DFT results

PBEsol+DMFT predicts that HfCoZn in Cmcm, #63 has a γ of 4.233 mJ/(mol K²). DFT-r2SCAN predicts that FeCo6Al5 in Cmmm has an isochoric molar heat capacity at 50 K of 22 J/(mol K), an isochoric molar heat capacity at 100 K of 109 J/(mol K), an isochoric molar heat capacity at 200 K of 220 J/(mol K), an isochoric molar heat capacity at 298 K of 258 J/(mol K), an isochoric molar heat capacity at 600 K of 288 J/(mol K) and an isochoric molar heat capacity at 1000 K of 295 J/(mol K). DFT-r2SCAN predicts that Y2Pd3Ga4 in Cmce, #64 has an energy above the convex hull of 51 meV atom⁻¹, a cohesive energy per atom of 4.35 eV per atom, a DOS(EF) of 0.48 per eV per atom, a γ_band of 10.08 mJ/(mol K²) and a mass density of 7.95 g/cm^3. DFT-r2SCAN predicts that MgNiRuGe in F-43m, #216 has an energy above the convex hull of 110 meV atom⁻¹, a cohesive energy per atom of 4.35 eV per atom, a DOS(EF) of 0.45 per eV per atom, a γ_band of 4.24 mJ/(mol K²) and a mass density of 8.11 g/cm^3. r²SCAN+U gives Ruddlesden-Popper Sr3Fe2O7 a 50 K vibrational entropy of 13 J/(mol K), a 100 K vibrational entropy of 61 J/(mol K), a 200 K vibrational entropy of 175 J/(mol K), a 298 K vibrational entropy of 268 J/(mol K), a 600 K vibrational entropy of 458 J/(mol K) and a 1000 K vibrational entropy of 606 J/(mol K). r²SCAN, quasi-harmonic to first order, at constant pressure, with the electrons' part, if any predicts that TiSiAs in P4/nmm, #129 has a r2SCAN-calculated heat capacity Cp at 300 K of 68.4 J/(mol K). PBEsol+DMFT gives MgCo2Pb in P4/mmm, #123 a γ of 8.312 mJ/(mol K²). DFT-r2SCAN gives Mg3Ni20P6 in Fm-3m, #225 a heat capacity at constant pressure (T = 300 K) of 661 J/(mol K), a specific heat capacity at 300 K of 0.462 J/g·K and a Cel of 6 J/(mol K). DFT-r2SCAN gives HfZr3V8 in R3m an energy above the convex hull of 64 meV atom⁻¹, a cohesive energy per atom of 5.01 eV per atom, a DOS(EF) of 1.46 per eV per atom, a γ_band of 41.2 mJ/(mol K²), a mass density of 7.00 g/cm^3 and a DFT+SOC formation energy of 0.054 eV per atom. PBEsol+DMFT gives Mn2N in Pnnm, #58 a γ of 50.52 mJ/(mol K²). DFT-r2SCAN gives CoAlGe in P4/nmm, #129 an energy above the convex hull of 95 meV atom⁻¹, a cohesive energy per atom of 4.33 eV per atom, a DOS(EF) of 0.31 per eV per atom, a γ_band of 2.19 mJ/(mol K²) and a mass density of 6.24 g/cm^3. DFT-r2SCAN predicts that V3Ge5 in Pnna, #52 has an energy above the convex hull of 128 meV atom⁻¹, a cohesive energy per atom of 4.30 eV per atom, a DOS(EF) of 0.41 per eV per atom, a γ_band of 7.68 mJ/(mol K²) and a mass density of 6.88 g/cm^3. DFT-r2SCAN predicts that NiSn with 3/10 of the Ni sublattice occupied by Pt has a relative volume of formation of -8.74 %, a formation energy (E_form) of -0.399 eV/atom and an energy above competing phases of -0.0070 eV/atom. PBEsol+DMFT predicts that TiCu7 in P-6m2 has a γ of 12.072 mJ/(mol K²). DFT-r2SCAN gives V8W5 in R-3m, #166 an energy above the convex hull of 93 meV atom⁻¹, a cohesive energy per atom of 5.91 eV per atom, a DOS(EF) of 0.51 per eV per atom, a γ_band of 15.7 mJ/(mol K²), a mass density of 11.75 g/cm^3 and a DFT+SOC formation energy of 0.033 eV per atom. PBEsol+DMFT gives Hf6VSb2 in P-62m, #189 (under an applied pressure of 3 GPa) a γ of 17.748 mJ/(mol K²). PBEsol+DMFT gives BaCaCu4O6 in P2_1/m, #11 (remark: doubtful: the run may have ended in a false, metastable or unconverged electronic or spin state) a γ of 7.92 mJ/(mol K²). PBEsol+DMFT gives NbMoAlC in P-3m1, #164 a γ of 4.132 mJ/(mol K²). PET-OMAD-S (machine-learned potential) predicts that Ba2ZrSnO6 in I4/m, #87 has a frequency of the lowest Γ-point optical mode (negative values denote imaginary frequencies) of 41.73 cm^-1, a mean linear expansion coefficient α at 300 K of 8.853 ×10⁻⁶ K⁻¹, a linear thermal expansivity normal to the c-axis at 300 K of 8.683 ×10⁻⁶ K⁻¹, a c-axis coefficient of thermal expansion (CTE) at 300 K of 9.192 ×10⁻⁶ K⁻¹, a Grüneisen parameter at 300 K of 1.666 and a molar heat capacity at constant pressure and 300 K of 211.2 J/(mol K). DFT-r2SCAN predicts that L10 TiGa in P4/mmm has a 50 K vibrational entropy of 3.2 J/(mol K), a 100 K vibrational entropy of 15.6 J/(mol K), a 200 K vibrational entropy of 40.2 J/(mol K), a 298 K vibrational entropy of 57.8 J/(mol K), a 600 K vibrational entropy of 91.4 J/(mol K) and a 1000 K vibrational entropy of 116.4 J/(mol K). DFT-r2SCAN gives Ba4ScNb3O12 in Im-3m, #229 an energy above the convex hull of 12 meV atom⁻¹, a cohesive energy per atom of 6.54 eV per atom, a DOS(EF) of 0.27 per eV per atom, a γ_band of 12.6 mJ/(mol K²) and a mass density of 6.37 g/cm^3. r²SCAN+rVV10 predicts that AgGe3Te4 in Pm, #6 has an energy above the convex hull of 27 meV atom⁻¹, a cohesive energy per atom of 3.21 eV per atom, a DOS(EF) of 0.34 per eV per atom, a γ_band of 6.48 mJ/(mol K²), a mass density of 6.75 g/cm^3 and a DFT+SOC formation energy of -0.036 eV per atom. DFT-r2SCAN gives NdPd2Ge in Pnma, #62 an energy above the convex hull of 0.0 meV atom⁻¹, a DOS(EF) of 0.40 per eV per atom, a γ_band of 3.72 mJ/(mol K²) and a mass density of 9.30 g/cm^3. PET-OMAD-S (machine-learned potential) gives Al6AsN5 in P31m, #157 a mean linear expansion coefficient α at 300 K of 3.735 ×10⁻⁶ K⁻¹, a Grüneisen parameter at 300 K of 0.777, a molar heat capacity at constant pressure and 300 K of 205.7 J/(mol K) and an entropy S at T = 298.15 K of 165.7 J/(mol K). DFT-r2SCAN gives Sc4Pd2CuGa in R-3m, #166 an energy above the convex hull of 15 meV atom⁻¹, a cohesive energy per atom of 4.57 eV per atom, a DOS(EF) of 0.57 per eV per atom, a γ_band of 10.64 mJ/(mol K²) and a mass density of 6.09 g/cm^3. DFT-r2SCAN gives RhIrZnAl in F-43m, #216 an energy above the convex hull of 4 meV atom⁻¹, a cohesive energy per atom of 5.18 eV per atom, a DOS(EF) of 0.24 per eV per atom, a γ_band of 2.24 mJ/(mol K²), a mass density of 12.07 g/cm^3 and a DFT+SOC formation energy of -0.756 eV per atom. DFT-r2SCAN gives MgGeN2 in I-42d a 50 K vibrational entropy of 1.6 J/(mol K), a 100 K vibrational entropy of 9.6 J/(mol K), a 200 K vibrational entropy of 32.8 J/(mol K), a 298 K vibrational entropy of 56.4 J/(mol K), a 600 K vibrational entropy of 112.4 J/(mol K) and a 1000 K vibrational entropy of 160.0 J/(mol K). PBEsol+DMFT predicts that TaNi in Pnma has a γ of 3.266 mJ/(mol K²). PBEsol+DMFT gives CoPtAs in P4/nmm, #129 (in the CoNiAs lattice) a γ of 2.562 mJ/(mol K²). DFT-r2SCAN gives YPt8P2 in C2/m an energy above the convex hull of 0.0 meV atom⁻¹, a cohesive energy per atom of 5.83 eV per atom, a DOS(EF) of 0.40 per eV per atom, a γ_band of 10.4 mJ/(mol K²), a mass density of 15.94 g/cm^3 and a DFT+SOC formation energy of -0.673 eV per atom. PBEsol+DMFT gives the (001) surface of MgTi4O8 in F-43m (12.6 Å film) a γ of 21.05 mJ/(mol K²). DFT-r2SCAN predicts that Sr3Pd7Ag2 in R-3m has an energy above the convex hull of 0.0 meV atom⁻¹, a cohesive energy per atom of 3.86 eV per atom, a DOS(EF) of 0.35 per eV per atom, a γ_band of 9.8 mJ/(mol K²) and a mass density of 8.51 g/cm^3.